Simulation summary

MoV₃Rb₂F₁₂ (R3̄m); r2SCAN+U; magnetization M: 0.61 Bohr magnetons per atom
PbCr₅ (Cmmm), constrained to the V₅Pb lattice; BEEF-vdW (remark: doubtful); magnetization M: 0.45 Bohr magnetons per atom
TlBaF5 (P212121); r2SCAN+rVV10; magnetization M: 0.00 Bohr magnetons per atom
LuBe2(BO3)2(OH) (C2); r2SCAN+rVV10; magnetization M: 0.00 Bohr magnetons per atom
V₃Ba₂O₉ (P2₁), +0.5% biaxial strain parallel to (001); r2SCAN+rVV10; magnetization M: 0.07 Bohr magnetons per atom
Ga₂Mn₅Ge (I4̄m2), -2% biaxial strain parallel to (001); HSE06 (remark: not the ground state); magnetization M: 0.00 Bohr magnetons per atom
Zn₃AmP₃ (Cmcm); r2SCAN; magnetization M: 0.00 Bohr magnetons per atom
Ca2La(O2)2F3 (Cmcm); r2SCAN; magnetization M: 0.00 Bohr magnetons per atom